EuGaAl3 (I4mm) was studied in DFT (r2SCAN), where its per-atom electron population of the occupied Eu(5d) states equals 1.8, its Eu 5d-band center vs. EF (occupied states) equals -3.14 eV, its per-atom electron population of the occupied Eu(4f) states equals 6.8, its Eu 4f-band center vs. EF (occupied states) equals -0.61 eV, its per-atom electron population of the occupied Ga(4s) states equals 1.0 and its Ga 4s-band center vs. EF (occupied states) equals -7.41 eV.

ZrGeAs (Pnma) was studied in DFT (r2SCAN), where its R(450 nm) equals 52 %, its R(550 nm) equals 47 %, its R(633 nm) equals 44 % and its R(650 nm) equals 44 %.